DFT results

We ran HSE06 on trigonal Mg$_{2}$In$_{2}$Se$_{5}$ [P$\bar{3}$m1, No. 164] and found that its calculated monolayer band gap is 1.78 eV.
We ran r2SCAN with HSE06 band edges on Tm on Ag's site in Ag2ZnGeSe4 [I-4] (site 2c at 0 0.5 0.25) (remark: further charges may be stable) and found that its full width at half maximum of the emission band at room temperature for hole capture at charge 0 is 0.33 eV.
When monoclinic manganese(III) oxychloride [P2$_{1}$/m, No. 11] is calculated with HSE06, the calculated electronic band gap is 2.17 eV.
We ran r2SCAN on monoclinic ScPt$_{6}$Cu$_{5}$ [P2/m, No. 10] and found that its resistivity–mean free path product along the worst axis is 16.5 ×10⁻¹⁶ Ω m².